When KNa3Cl4 (#221) is calculated with r2SCAN, of the electrons alone, at long wavelengths, the optical anisotropy Δn is 0.000 and the optical refractive index is 1.543.

When wurtzite-derived Zn3MoN4 is calculated with hybrid DFT (HSE06), the computed Eg is 3.29 eV.

We ran r2SCAN+D3(BJ) on the point defect P_S (site 1 of 2) in In2SeS (#160) (substitution level 1/8) and found that its ΔE_sub is 2.07 eV.

When KMn2FeS4 (P2/c) is calculated with DFT (r2SCAN), the formation energy per atom is -1.02 eV per atom.

We ran r2SCAN+rVV10 on BeGeF4 (#85) and found that its computed Eg^dir is 5.38 eV.

When BSb (#187) is calculated with PBE+D2, the lowest zone-centre optic mode frequency (negative when imaginary) is -182.6 cm^-1.

When CaPt (#216) is calculated with DFT (PBE), the mean atomic volume is 33.9 Å³/atom.

We ran WC on AlInGaSb3 (#1) (remark: doubtful: it includes the strain energy of another functional's geometry) and found that its mixing enthalpy with respect to Cc In2GaSb3 and Cc Al2GaSb3 is 1.807 meV/atom.

When ScWN3 (#161) is calculated with DFT (r2SCAN), the ρ is 7.78 g cm⁻³ and the cohesive energy is 6.38 eV per atom.

When InTaSe2 (#187) is calculated with hybrid DFT (HSE06), the computed Eg is 0.00 eV.

We ran TPSS on AlB2-type ScB2 and found that its density of electronic states g(E) within roughly 0.4 eV on either side of the Fermi level is 0.285 states/eV per atom.

We ran PET-OMAD-S (machine-learned potential) on HfZr2NbN4 (#187) and found that its polycrystalline shear modulus in the Voigt-Reuss-Hill approximation is 141.7 GPa, its Young's modulus (Voigt–Reuss–Hill average) is 357.4 GPa, its elastic modulus C11 is 446.4 GPa, its elastic modulus C12 is 154.7 GPa, its elastic modulus C13 is 147.1 GPa and its elastic modulus C33 is 452.6 GPa.